DFT results

trigonal LaGaTeO$_6$ (P$\bar{3}$1c), temperature: 300, mass of: La, mass: 23.0 by Boltzmann equation in r²SCAN, with La's mass set to 23 => share of the lattice thermal conductivity that is tunnelling between modes at 300 K by the Boltzmann equation in r2SCAN, with one element's mass changed 5.61 %, share of the heat-carrying phonons' scattering that is by four-phonon collisions at 300 K by the Boltzmann equation in r2SCAN, with one element's mass changed 2.9 %, free path beyond which half of the heat is carried at 300 K by the Boltzmann equation in r2SCAN, with one element's mass changed 37.6 nm, lattice thermal conductivity along a at 300 K by the Boltzmann equation in r2SCAN, with one element's mass changed 10.59 W/(m K), lattice thermal conductivity along b at 300 K by the Boltzmann equation in r2SCAN, with one element's mass changed 10.59 W/(m K), lattice thermal conductivity along c at 300 K by the Boltzmann equation in r2SCAN, with one element's mass changed 6.85 W/(m K)